Crystal & Theory & W$_{sep}$ [J m⁻²] & Minimum distance across the interface d$_{min}$ [Å] \\
\hline
Imma Zn2SnO4(001) [spinel (100)] on Ibam Ba2ZnSb2(110) & r²SCAN+rVV10 & 1.28 & 2.48 \\